Calculated properties

At the GGA-PBE level, CaPtAl6 [P4/mmm, No. 123] shows a net magnetic moment of 0.00 μB per formula unit.
According to r²SCAN, CuF3 [Fd-3m] has a net magnetic moment of 0.00 μB/formula unit.
According to r²SCAN, VO [P-62m, No. 189] (remark: doubtful: the run may have ended in a false, metastable or unconverged electronic or spin state; other calculations of this phase find no net moment) has a magnetic moment of 1.03 μB/formula unit.
According to r²SCAN, FePt4Ni3 [P4mm, No. 99] (remark: another spin order may be lower) has a magnetic moment per formula unit of 7.00 μB.
According to HSE, FeCoPd2Ni5 [Cm, No. 8] (remark: another spin order may be lower) has a magnetic moment of 10.46 μB/formula unit.
According to r²SCAN+U, CsTlFeCrVO5(PO4) [C2/m, No. 12] has a total magnetic moment per formula unit of 0.00 μB.
At the r²SCAN+U level, NaNiAlF6 [P42nm] shows a total magnetic moment per formula unit of 0.00 μB.
At the GGA-PBE level, CrNbC2 [R-3m, No. 166] (remark: other calculations of this phase find no net moment) shows a M_tot per f.u. of 1.70 μB.